Q: What does DFT-r2SCAN give for tetragonal TiTa5W4 (P4/mmm, No. 123)?
A: The states at the Fermi level per eV per atom of its element (Ti 3d) is 1.21, the states at the Fermi level per eV per atom of its element (Ta 5d) is 0.65 and the states at the Fermi level per eV per atom of its element (W 5d) is 0.78.

Q: What does DFT-r2SCAN give for tetragonal MgTi2Rh5B2 (P4/mbm, No. 127)?
A: The states at the Fermi level per eV per atom of its element (Ti 3d) is 0.50, the states at the Fermi level per eV per atom of its element (Rh 4d) is 0.24 and the states at the Fermi level per eV per atom of its element (B 2p) is 0.088.

Q: What does DFT-r2SCAN give for orthorhombic CaGaGe (Pnma, No. 62)?
A: The states at the Fermi level per eV per atom of its element (Ca 3d) is 0.21, the states at the Fermi level per eV per atom of its element (Ga 4s) is 0.12, the states at the Fermi level per eV per atom of its element (Ga 4p) is 0.19, the states at the Fermi level per eV per atom of its element (Ge 4s) is 0.048 and the states at the Fermi level per eV per atom of its element (Ge 4p) is 0.20.

Task: estimate the r2SCAN+rVV10 result for trigonal RbKZn2BiAs (P3m1, No. 156).
Answer: states at the Fermi level per eV per atom of its element (Zn 3d) 0.004, states at the Fermi level per eV per atom of its element (Bi 6s) 0.00, states at the Fermi level per eV per atom of its element (Bi 6p) 0.19, states at the Fermi level per eV per atom of its element (As 4s) 0.013 and states at the Fermi level per eV per atom of its element (As 4p) 0.018

Task: estimate the DFT-r2SCAN result for tetragonal Y5Ni2Bi (I4/mcm, No. 140).
Answer: states at the Fermi level per eV per atom of its element (Y 4d) 0.96, states at the Fermi level per eV per atom of its element (Ni 3d) 0.33, states at the Fermi level per eV per atom of its element (Bi 6s) 0.026 and states at the Fermi level per eV per atom of its element (Bi 6p) 0.14

Task: estimate the DFT-r2SCAN result for tetragonal BaSrPdO4 (I4mm, No. 107).
Answer: states at the Fermi level per eV per atom of its element (Ba 5d) 0.025, states at the Fermi level per eV per atom of its element (Sr 4d) 0.019, states at the Fermi level per eV per atom of its element (Pd 4d) 0.61 and states at the Fermi level per eV per atom of its element (O 2p) 0.27

Q: What does DFT-r2SCAN give for tetragonal Ca2NiPd3Sb4 (P-4m2, No. 115)?
A: The states at the Fermi level per eV per atom of its element (Ca 3d) is 0.29, the states at the Fermi level per eV per atom of its element (Ni 3d) is 0.89, the states at the Fermi level per eV per atom of its element (Pd 4d) is 0.24, the states at the Fermi level per eV per atom of its element (Sb 5s) is 0.056 and the states at the Fermi level per eV per atom of its element (Sb 5p) is 0.44.

Task: estimate the DFT-r2SCAN result for cubic PdBiSb (P2_13, No. 198).
Answer: states at the Fermi level per eV per atom of its element (Pd 4d) 0.13, states at the Fermi level per eV per atom of its element (Bi 6s) 0.028, states at the Fermi level per eV per atom of its element (Bi 6p) 0.39, states at the Fermi level per eV per atom of its element (Sb 5s) 0.047 and states at the Fermi level per eV per atom of its element (Sb 5p) 0.38